First-principles data

WCo5Ga4 intermetallic (P4/mmm) by DFT-r2SCAN -> W 5d partial density of states at the Fermi level per eV per W atom 0.53, Co 3d partial density of states at the Fermi level per eV per Co atom 0.32, Ga 4s partial density of states at the Fermi level per eV per Ga atom 0.009, Ga 4p partial density of states at the Fermi level per eV per Ga atom 0.084
La3RuPd2 intermetallic (Cmmm) by DFT-r2SCAN -> ε′(633 nm) -1.0, ε″(633 nm) 24
CaFeLaO6Ta (Pc) by r2SCAN+U -> K_0 157 GPa
Zr22.4Si5.1Al3.4Ti3.1O66.1 glass by r2SCAN+rVV10 (remark: a learned potential made the glass; this method failed its lab check; its conductivities tend to be low) -> thermal conductivity at 600 K from Allen-Feldman theory 1.13 W m-1 K-1
copper cobalt rhodium oxide Cu3CoRh2O6 (P-3m1), temperature: 300 by DFT-HSE06 -> phonon thermal conductivity along c at 300 K from Boltzmann transport calculations with the HSE06 hybrid functional 66.65 W m-1 K-1
Au(100)/SrHfO3(010) interface by r2SCAN+rVV10 -> minimum interfacial distance 2.36 Å, interface dipole (ID) 1.23 eV
SrZn2As2 (P-3m1), Tb on Sr's site, in the growth that favours it most by r2SCAN with HSE06 band edges -> E_form at the VBM (q = +1) -0.06 eV, E_form at the VBM (q = 0) 1.08 eV
C16H17ClO2Sn (Cc) by r2SCAN+rVV10 -> electron effective mass for density of states calculations 7.2 m0, effective density of states in the conduction band at 300 K 4.8e+20 cm^-3, energy separation to the next conduction band 0.00 eV, effective mass of holes 18 m0, m_h* (DOS) 11 m0, N_v at 300 K 9e+20 cm^-3
V3SiC (Pnma), (001) surface, 22.2 Å film by DFT-PBEsol -> N(E) within ~0.2 eV of E_F 0.713 states/eV per atom
Na3Sc(BO3)2 (P21/c) by DFT-r2SCAN -> nearest-neighbour B–O distance 1.37 Å, nearest-neighbour Sc–O distance 2.08 Å, nearest-neighbour Na–O distance 2.34 Å
double perovskite DyO6SbSr2 by r2SCAN shifted to the HSE06 gap -> refractive index n for 589 nm light polarised almost normal to the a–b plane 1.89, RI at 589 nm (along b) 1.90, refractive index at 589 nm in a direction 5° from the a axis 1.90
yttrium molybdate (Pba2) by DFT-HSE06 -> calculated band gap 5.16 eV; vs measured: Y2Mo3O12 (phase not stated): optical gap 4.1 eV (undoped, sol-gel sample, absorbs water, optical absorption)
magnesium cadmium tin phosphide MgCdSn2P4 (I-4) by DD-RSH-CAM -> calculated minimum direct band gap 1.555 eV
Hf2NiPt intermetallic (Amm2) by DFT-r2SCAN -> average Bader volume per Hf atom 13.8 Å3, average Bader volume per Ni atom 18.1 Å3, average Bader volume per Pt atom 24.1 Å3
PtSeS (P3m1) by r2SCAN+rVV10 -> rms thermal displacement of Pt atoms parallel to c at 298 K 0.086 Å, 298 K rms displacement ⟨u_⊥c²⟩^(1/2) of platinum atoms 0.058 Å, rms thermal displacement of Se atoms parallel to c at 298 K 0.086 Å, 298 K rms displacement ⟨u_⊥c²⟩^(1/2) of selenium atoms 0.070 Å, rms thermal displacement of S atoms parallel to c at 298 K 0.088 Å, 298 K rms displacement ⟨u_⊥c²⟩^(1/2) of sulfur atoms 0.074 Å
Y6MnBi2 intermetallic (P-62m) by r2SCAN+rVV10 (remark: metallic, and in good metals electrons carry most of the heat) -> B/G 1.58, longitudinal sound velocity 4.02 km s⁻¹, sound velocity v_T (shear mode) 2.35 km s⁻¹, average sound speed v_avg 2.61 km s⁻¹, Debye temp. 253 K, κ_L,min 0.52 W m-1 K-1
O9S2TlV (P212121), Cl_O defect, at (0.21, 0.23, 0.62), Wyckoff 4a by DFT-HSE06 (remark: further charges may be stable) -> charge-state transition level (1+/0) referenced to the VBM 1.59 eV, charge-state transition level (1+/0) under the CBM 1.13 eV
RbKTl2I8 (I-4) by r2SCAN+rVV10 -> principal EFG component V_zz at the Rb site 0.45 ×10²¹ V/m², EFG asymmetry parameter η at the Rb site 0.00, magnitude of the Rb quadrupole coupling constant 1.45 MHz, highest nuclear quadrupole resonance frequency of rubidium 0.727 MHz, principal EFG component V_zz at the K site 0.28 ×10²¹ V/m², EFG asymmetry parameter η at the K site 0.00
Ti5TaC5 (P-1), neutral O interstitial, 33-atom cell by TM -> N(E) within ~0.4 eV of E_F 0.322 states/eV per atom
CoPTeZr2 (P63/mmc) by DFT-r2SCAN -> E_form -1.06 eV/atom
MgCdGe2P4 (I-4) by DFT-r2SCAN -> Fröhlich coupling constant for holes 0.23, Fröhlich polaron binding energy for holes 9.9 meV, ε_∞ (polaron model input) 9.50, total (electronic + ionic) dielectric constant used for polaron modeling 11.8, mean LO-phonon energy E_LO 44 meV
Yb2O2S (P-3m1), at 600 K by DFT-r2SCAN -> frequency at 50% cumulative lattice thermal conductivity for 100 nm grains 79 1/cm, frequency at 90% cumulative lattice thermal conductivity for 100 nm grains 157 1/cm
cadmium gallium tin arsenide CdGa2SnAs4 (I-42m), conduction electrons by r2SCAN + spin-orbit coupling (remark: The undoped crystal's own electrons and holes change the coefficient by 10 μV/K or more up to 10¹⁸ per cm³ at 600 K and up to 10¹⁸ at 900 K, and the second set's often at heavier doping and lower temperature too. Those values hang on the gap, and on giving electrons and holes the same relaxation time. r2SCAN usually makes a gap too narrow. HSE06 gives these bands a gap of 0.57 eV) -> highest power factor normalised by the relaxation time at 600 K with a Seebeck coefficient of magnitude no less than 100 microvolts per K 1.7 ×10¹⁰ W/(m K² s), highest power factor normalised by the relaxation time at 900 K with a Seebeck coefficient of magnitude no less than 100 microvolts per K 4.7 ×10¹⁰ W/(m K² s)
C6H6Br3N (P21/m) by r2SCAN+rVV10 -> avg. Bader charge (C) 0.04 e, avg. Bader charge (H) 0.29 e, avg. Bader charge (N) -1.18 e, avg. Bader charge (Br) -0.28 e